Simulation summary

* barium monoxide (space group P6_3/mmc): a symmetry test for piezoelectricity maximum piezoelectric energy-harvesting FOM (e31,f)²/(ε_0ε_r) 0.0 GPa, hydrostatic piezoelectric coefficient dh 0.0 pC/N, largest shear component of the piezoelectric tensor dij 0.0 pC/N, k²_max (thickness-shear mode) 0.0 %